First-principles data

Bi2NiInO6 in Pc was studied in r2SCAN+U, where its n-type DOS effective mass equals 3.7 m_e, its Nc at 300 K equals 1.8e+20 cm⁻³, its energy separation to the next conduction band of the same spin equals 2.58 eV, its effective mass (holes) equals 5.1 m_e, its hole density-of-states effective mass equals 7.7 m_e and its valence-band effective DOS at 300 K equals 5.4e+20 cm⁻³.
Within r2SCAN+rVV10, K4NdAc3S8 in R-3m, no. 166 is found to have an n-type DOS effective mass of 0.67 m_e, a Nc at 300 K of 1.4e+19 cm⁻³, an energy offset of the second conduction band from the first of 0.07 eV, an effective mass (holes) of 2.2 m_e, a hole density-of-states effective mass of 3.5 m_e and a valence-band effective DOS at 300 K of 1.6e+20 cm⁻³.
chalcopyrite CuInS2 in I-42d, no. 122 was studied in r²SCAN, where its n-type DOS effective mass equals 0.087 m_e, its Nc at 300 K equals 6.5e+17 cm⁻³, its energy offset of the second conduction band from the first equals 1.81 eV, its effective mass (holes) equals 0.98 m_e, its hole density-of-states effective mass equals 2.0 m_e and its valence-band effective DOS at 300 K equals 7e+19 cm⁻³. Experimentally, it has a hole mass of 1.3 m_e (roquesite, Hall effect).
Li2MnP2O7 in P21/c was studied in r2SCAN+U, where its n-type DOS effective mass equals 0.34 m_e, its Nc at 300 K equals 4.9e+18 cm⁻³, its energy separation to the next conduction band of the same spin equals 0.78 eV, its energy of the opposite-spin conduction band minimum above the CBM equals 0.42 eV, its effective mass (holes) equals 13 m_e and its hole density-of-states effective mass equals 5.4 m_e.
Within r²SCAN, Cs2TlIrF6 in Fm-3m, no. 225 is found to have an n-type DOS effective mass of 9.6 m_e, a Nc at 300 K of 7.5e+20 cm⁻³, an energy offset of the second conduction band from the first of 0.00 eV, an effective mass (holes) of 33 m_e, a hole density-of-states effective mass of 41 m_e and a valence-band effective DOS at 300 K of 6.6e+21 cm⁻³.
RaMn2As2 in I4/mmm, no. 139 was studied in r2SCAN+rVV10, where its n-type DOS effective mass equals 0.83 m_e, its Nc at 300 K equals 1.9e+19 cm⁻³, its energy separation to the next conduction band of the same spin equals 0.12 eV, its effective mass (holes) equals 0.94 m_e, its hole density-of-states effective mass equals 1.6 m_e and its valence-band effective DOS at 300 K equals 5.1e+19 cm⁻³.
Mn3Cr2Ti(PO4)6 in P1, no. 1 was studied in r2SCAN+U, where its n-type DOS effective mass equals 1.4 m_e, its Nc at 300 K equals 4.1e+19 cm⁻³, its energy separation to the next conduction band of the same spin equals 0.44 eV, its energy of the opposite-spin conduction band minimum above the CBM equals 0.71 eV, its hole density-of-states effective mass equals 13 m_e and its valence-band effective DOS at 300 K equals 1.1e+21 cm⁻³.
BaPuBr6 in R-3, no. 148 was studied in r2SCAN+rVV10, where its n-type DOS effective mass equals 6.0 m_e, its Nc at 300 K equals 3.7e+20 cm⁻³, its energy separation to the next conduction band of the same spin equals 0.23 eV, its energy of the opposite-spin conduction band minimum above the CBM equals 1.17 eV, its effective mass (holes) equals 4.7 m_e and its hole density-of-states effective mass equals 4.3 m_e.
Within r²SCAN, Cu3TeS3F in R3m is found to have an n-type DOS effective mass of 1.7 m_e, a Nc at 300 K of 5.7e+19 cm⁻³, an energy offset of the second conduction band from the first of 0.74 eV, an effective mass (holes) of 0.84 m_e, a hole density-of-states effective mass of 0.78 m_e and a valence-band effective DOS at 300 K of 1.7e+19 cm⁻³.
HgP2 in P21/c was studied in r²SCAN, where its n-type DOS effective mass equals 0.22 m_e, its Nc at 300 K equals 2.5e+18 cm⁻³, its energy offset of the second conduction band from the first equals 0.46 eV, its effective mass (holes) equals 0.26 m_e, its hole density-of-states effective mass equals 0.61 m_e and its valence-band effective DOS at 300 K equals 1.2e+19 cm⁻³.
Within r²SCAN, Ra3In4O9 in R-3m, no. 166 is found to have an n-type DOS effective mass of 0.22 m_e, a Nc at 300 K of 2.5e+18 cm⁻³, an energy offset of the second conduction band from the first of 3.02 eV, an effective mass (holes) of 2.7 m_e, a hole density-of-states effective mass of 12 m_e and a valence-band effective DOS at 300 K of 1e+21 cm⁻³.
Within r2SCAN+rVV10, C22H40N4 in P-1, no. 2 is found to have an n-type DOS effective mass of 11 m_e, a Nc at 300 K of 9e+20 cm⁻³, an energy offset of the second conduction band from the first of 2.54 eV, an effective mass (holes) of 33 m_e, a hole density-of-states effective mass of 16 m_e and a valence-band effective DOS at 300 K of 1.6e+21 cm⁻³.
RbCu2VS4 in Ama2, no. 40 was studied in r²SCAN, where its n-type DOS effective mass equals 7.1 m_e, its Nc at 300 K equals 4.7e+20 cm⁻³, its energy offset of the second conduction band from the first equals 0.00 eV, its effective mass (holes) equals 1.9 m_e, its hole density-of-states effective mass equals 2.9 m_e and its valence-band effective DOS at 300 K equals 1.2e+20 cm⁻³.
EuBiO2I in P2_1/m, no. 11 was studied in r²SCAN, where its n-type DOS effective mass equals 2.3 m_e, its Nc at 300 K equals 9e+19 cm⁻³, its energy separation to the next conduction band of the same spin equals 0.31 eV, its energy of the opposite-spin conduction band minimum above the CBM equals 0.02 eV, its effective mass (holes) equals 44 m_e and its hole density-of-states effective mass equals 21 m_e.
Within r2SCAN+rVV10, LiPaBr6 in C2, no. 5 is found to have an n-type DOS effective mass of 37 m_e, a Nc at 300 K of 5.7e+21 cm⁻³, an energy offset of the second conduction band from the first of 0.17 eV, an effective mass (holes) of 1.7 m_e, a hole density-of-states effective mass of 2.7 m_e and a valence-band effective DOS at 300 K of 1.1e+20 cm⁻³.
Within r2SCAN+U, In3WO7 in P1, no. 1 is found to have an n-type DOS effective mass of 0.42 m_e, a Nc at 300 K of 6.9e+18 cm⁻³, an energy separation to the next conduction band of the same spin of 1.30 eV, an effective mass (holes) of 17 m_e, a hole density-of-states effective mass of 12 m_e and a valence-band effective DOS at 300 K of 1.1e+21 cm⁻³.
Within r2SCAN+rVV10, SrLaAgTe3 in C2/m is found to have an n-type DOS effective mass of 0.44 m_e, a Nc at 300 K of 7.4e+18 cm⁻³, an energy offset of the second conduction band from the first of 0.51 eV, an effective mass (holes) of 0.52 m_e, a hole density-of-states effective mass of 0.90 m_e and a valence-band effective DOS at 300 K of 2.2e+19 cm⁻³.
Pb4SnTeS4 in R3m was studied in r2SCAN+rVV10, where its n-type DOS effective mass equals 0.35 m_e, its Nc at 300 K equals 5.2e+18 cm⁻³, its energy offset of the second conduction band from the first equals 1.07 eV, its effective mass (holes) equals 0.15 m_e, its hole density-of-states effective mass equals 0.35 m_e and its valence-band effective DOS at 300 K equals 5.1e+18 cm⁻³.
NiFeGaO4 in P4_122, no. 91 was studied in r2SCAN+U, where its n-type DOS effective mass equals 5.1 m_e, its Nc at 300 K equals 2.9e+20 cm⁻³, its energy separation to the next conduction band of the same spin equals 0.04 eV, its effective mass (holes) equals 3.0 m_e, its hole density-of-states effective mass equals 7.6 m_e and its valence-band effective DOS at 300 K equals 5.2e+20 cm⁻³.
K3Mo2O7Br in P6_3/mmc, no. 194 was studied in r²SCAN, where its n-type DOS effective mass equals 12 m_e, its Nc at 300 K equals 1.1e+21 cm⁻³, its energy offset of the second conduction band from the first equals 0.00 eV, its effective mass (holes) equals 24 m_e, its hole density-of-states effective mass equals 20 m_e and its valence-band effective DOS at 300 K equals 2.3e+21 cm⁻³.
AgGeTe3 in Cc, no. 9 was studied in r2SCAN+rVV10, where its n-type DOS effective mass equals 1.1 m_e, its Nc at 300 K equals 3.1e+19 cm⁻³, its energy offset of the second conduction band from the first equals 0.01 eV, its effective mass (holes) equals 1.6 m_e, its hole density-of-states effective mass equals 3.1 m_e and its valence-band effective DOS at 300 K equals 1.3e+20 cm⁻³.
Within r²SCAN, Ac2AuIrO8 in P-1, no. 2 is found to have an n-type DOS effective mass of 2.5 m_e, a Nc at 300 K of 1e+20 cm⁻³, an energy separation to the next conduction band of the same spin of 0.27 eV, an effective mass (holes) of 3.0 m_e, a hole density-of-states effective mass of 4.8 m_e and a valence-band effective DOS at 300 K of 2.6e+20 cm⁻³.
Within r2SCAN+U, BaCaCo2Fe2O7 in P1, no. 1 is found to have an n-type DOS effective mass of 18 m_e, a Nc at 300 K of 2e+21 cm⁻³, an energy separation to the next conduction band of the same spin of 0.11 eV, an effective mass (holes) of 15 m_e, a hole density-of-states effective mass of 10 m_e and a valence-band effective DOS at 300 K of 7.9e+20 cm⁻³.
C12H6O2S2 in P2_1/c, no. 14 was studied in r2SCAN+rVV10, where its n-type DOS effective mass equals 12 m_e, its Nc at 300 K equals 1e+21 cm⁻³, its energy offset of the second conduction band from the first equals 0.00 eV, its effective mass (holes) equals 2.8 m_e, its hole density-of-states effective mass equals 5.0 m_e and its valence-band effective DOS at 300 K equals 2.8e+20 cm⁻³.
NpZr3N6 in R-3, no. 148 was studied in r²SCAN, where its n-type DOS effective mass equals 0.66 m_e, its Nc at 300 K equals 1.4e+19 cm⁻³, its energy separation to the next conduction band of the same spin equals 0.38 eV, its energy of the opposite-spin conduction band minimum above the CBM equals 0.27 eV, its effective mass (holes) equals 32 m_e and its hole density-of-states effective mass equals 11 m_e.
Fe8O9 in P-1, no. 2 was studied in r2SCAN+U, where its n-type DOS effective mass equals 23 m_e, its Nc at 300 K equals 2.8e+21 cm⁻³, its energy separation to the next conduction band of the same spin equals 0.00 eV, its effective mass (holes) equals 24 m_e, its hole density-of-states effective mass equals 12 m_e and its valence-band effective DOS at 300 K equals 1e+21 cm⁻³.
Within r²SCAN, LiNp4O12 in P-1 is found to have an n-type DOS effective mass of 2.9 m_e, a Nc at 300 K of 1.2e+20 cm⁻³, an energy separation to the next conduction band of the same spin of 0.02 eV, an energy of the opposite-spin conduction band minimum above the CBM of 0.10 eV, an effective mass (holes) of 29 m_e and a hole density-of-states effective mass of 12 m_e.
CsNaYCl5 in C2/c, no. 15 was studied in r2SCAN+rVV10, where its n-type DOS effective mass equals 3.3 m_e, its Nc at 300 K equals 1.5e+20 cm⁻³, its energy offset of the second conduction band from the first equals 0.12 eV, its effective mass (holes) equals 5.9 m_e, its hole density-of-states effective mass equals 9.2 m_e and its valence-band effective DOS at 300 K equals 7e+20 cm⁻³.
Within r2SCAN+rVV10, ZnCl2·3H2O in P-1 is found to have an n-type DOS effective mass of 0.44 m_e, a Nc at 300 K of 7.3e+18 cm⁻³, an energy offset of the second conduction band from the first of 0.85 eV, an effective mass (holes) of 3.2 m_e, a hole density-of-states effective mass of 4.6 m_e and a valence-band effective DOS at 300 K of 2.5e+20 cm⁻³.
Ca2AcRuO6 in Pc, no. 7 was studied in r²SCAN, where its n-type DOS effective mass equals 11 m_e, its Nc at 300 K equals 9.5e+20 cm⁻³, its energy separation to the next conduction band of the same spin equals 0.00 eV, its effective mass (holes) equals 17 m_e, its hole density-of-states effective mass equals 15 m_e and its valence-band effective DOS at 300 K equals 1.5e+21 cm⁻³.
Within r2SCAN+U, CaCoO3 in P2_1/m, no. 11 is found to have an n-type DOS effective mass of 11 m_e, a Nc at 300 K of 9.2e+20 cm⁻³, an energy separation to the next conduction band of the same spin of 0.02 eV, an effective mass (holes) of 5.7 m_e, a hole density-of-states effective mass of 16 m_e and a valence-band effective DOS at 300 K of 1.6e+21 cm⁻³.
Within r2SCAN+rVV10, SrLaAuTe2S in Cmcm is found to have an n-type DOS effective mass of 0.51 m_e, a Nc at 300 K of 9.2e+18 cm⁻³, an energy offset of the second conduction band from the first of 0.10 eV, an effective mass (holes) of 0.69 m_e, a hole density-of-states effective mass of 1.1 m_e and a valence-band effective DOS at 300 K of 3e+19 cm⁻³.